Calculated properties

Task: estimate the rev-vdW-DF2 result for Ti₂MoAl (space group P4/mmm).
Answer: volume of the unit cell (Z = 1) 63.66 Å³ and volume per atom 15.92 Å³

Q: What does r2SCAN give for Cd₂CoO₄ (space group Fddd)?
A: The volume of the unit cell (Z = 8) is 745.9 Å³.

Task: estimate the r2SCAN result for TaWAl (space group Fmm2).
Answer: volume of the unit cell 591.1 Å³, number of formula units Z 12 and volume per atom 16.42 Å³

Q: What does PET-MAD-S 1.6+D3(BJ) (machine-learned potential) give for LaClAt2 (space group R3m)?
A: The volume of the unit cell (hexagonal axes, 12 atoms) is 472.4 Å³ and the volume per atom is 39.37 Å³.